Pm-3m BaMoO3(100) on Pm-3m ZrRh3(100) | r²SCAN+rVV10 | work of separation W_sep: 3.44 J/m² | minimum atom–atom distance between film and substrate: 2.05 Å | contact potential difference (CPD): -1.49 eV
Fm-3m GeTe(111) on Pmn21 Cu2MgSiS4(010) | r²SCAN+rVV10 | work of separation W_sep: 0.36 J/m² | minimum atom–atom distance between film and substrate: 2.40 Å | interfacial dipole shift: -0.13 eV
orthorhombic AgCuS(010) deposited on cubic CdS(110) | r²SCAN+rVV10 | work of separation W_sep: 0.37 J/m² | minimum atom–atom distance between film and substrate: 2.14 Å | interfacial dipole shift: 0.86 eV
orthorhombic MoO3(100) deposited on cubic CdTe(110) | r²SCAN+rVV10 | work of separation W_sep: 0.173 J/m² | minimum atom–atom distance between film and substrate: 2.99 Å | interfacial dipole shift: 0.870 eV
monoclinic Pd7Se2(001) deposited on rock-salt LiI(100) | r²SCAN+rVV10 (remark: this method failed a lab check: work of separation) | work of separation W_sep: 0.57 J/m²
Fm-3m ErAs(100) on Fm-3m Pt(100) | r²SCAN+rVV10 | work of separation W_sep: 3.23 J/m² | minimum atom–atom distance between film and substrate: 2.72 Å | contact potential difference (CPD): -1.72 eV
hexagonal TiB2(0001) deposited on spinel MgSc2S4(100) | r²SCAN+rVV10 (remark: this method failed a lab check: work of separation) | work of separation W_sep: 2.34 J/m²
cubic ZrN(100) deposited on cubic PbS(100) | r²SCAN+rVV10 (remark: this method failed a lab check: work of separation) | work of separation W_sep: 0.91 J/m²